DFT results

mercury titanate [R-3, rhombohedral]
functional: r2SCAN
unit cell volume (hexagonal axes, Z = 6): 371.0 Å³

NiZr3S [Pnma, orthorhombic]
functional: r2SCAN
unit cell volume: 370.4 Å³
number of formula units Z: 4
volume per atom: 18.52 Å³

PdCo4Fe [P6/mmm, hexagonal]
functional: rVV10
unit cell volume (Z = 1): 73.28 Å³
volume per atom: 12.21 Å³

Sn2Al2O5 [P2_1, monoclinic]
functional: r2SCAN+rVV10
unit cell volume: 921.6 Å³
number of formula units Z: 8

Hg2PbSSe2 [P-3m1, trigonal]
functional: r2SCAN+rVV10
unit cell volume: 143.7 Å³
number of atoms in the cell: 6

silver metaborate [C2/m, monoclinic]
functional: N12
unit cell volume (16 atoms): 198.1 Å³
volume per atom: 12.38 Å³

Fe2Sr2OS2H2 [I4/mmm, tetragonal]
functional: HSE06
unit cell volume: 291.3 Å³
number of atoms in the cell: 18

NbW2Mo [Fm-3m]
functional: rSCAN
unit cell volume: 259.4 Å³
number of formula units Z: 4